Calculated properties

rhombohedral Y2NiZnO6 (yttrium nickel zinc oxide) [R-3], constrained to the Y2PdZnO6 lattice by HSE06 hybrid DFT → calculated minimum direct energy gap 2.815 eV, harmonic average of the effective mass of holes over crystal directions 1.506 mₑ
Ca3NP [P63/mmc] by r²SCAN50 → calculated minimum direct energy gap 3.623 eV
rhombohedral Sb2Te3 [R-3m], -0.8% uniaxial strain along [1-100] by HSE06+D3(BJ) → calculated minimum direct energy gap 0.150 eV, strain energy Es 0.434 meV per atom, σ (uniaxial, tension positive) -0.562 GPa
trigonal K2Pb2Ge2O7(10-10) slab [P-3], film thickness 15.0 Å by HISS → calculated minimum direct energy gap 4.300 eV